PBEsol run on Si4GeCSn2 (space group Pm) finished: unit cell volume = 166.4 Å³, number of formula units Z = 1, volume per atom = 20.80 Å³
PBEsol run on Si3GeC4 (space group Amm2) finished: cell volume = 179.3 Å³, number of formula units Z = 2, volume per atom = 11.21 Å³
r²SCAN+rVV10 run on Na3LaAc2S6 (space group C2/m) finished: cell volume V = 632.4 Å³, number of formula units Z = 2
HSE06 run on V2HfTiN4 (space group P3m1) finished: unit cell volume = 90.08 Å³, number of formula units Z = 1
optPBE-vdW run on Al4AsTe3 (space group I4/mmm) finished: unit cell volume (16 atoms) = 385.3 Å³
HSE06 run on 2H-CuYO2 finished: unit cell volume = 122.5 Å³, number of formula units Z = 2
PBEsol run on CdHg3S2Se2 (space group Cmm2) finished: volume of the conventional unit cell (16 atoms) = 432.6 Å³
r2SCAN run on MoNb3O8 (space group Cmmm) finished: unit cell volume = 282.0 Å³, number of atoms in the cell = 24, volume per atom = 11.75 Å³
PBEsol run on VNb (space group P21/m) finished: unit cell volume = 61.26 Å³, number of atoms in the cell = 4
PET-OMat-S (machine-learned potential) run on Au9CrSc2 (space group P4/mmm) finished: cell volume V = 218.5 Å³, number of formula units Z = 1, volume per atom = 18.21 Å³
optB86b-vdW run on TaTe2I2 (space group C2/m) finished: volume of the conventional unit cell = 632.4 Å³, number of formula units Z = 4, volume per atom = 31.62 Å³
LDA run on InGaAsSb (space group R3m) finished: unit cell volume (hexagonal axes) = 336.4 Å³, number of formula units Z = 3
r2SCAN run on ScCuSe2 (space group P3m1) finished: conventional cell volume = 98.80 Å³, number of atoms in the cell = 4
PBE run on rock-salt ZnTe (space group Fm-3m) finished: unit cell volume (8 atoms) = 192.3 Å³
r²SCAN+rVV10 run on Al8Hg6PbTe20 (space group I-4) finished: unit cell volume = 2292 Å³, number of formula units Z = 2
MACE-MPA-0 (machine-learned potential) run on In5N2P2As (space group I-4m2) finished: unit-cell volume = 445.9 Å³, number of atoms in the cell = 20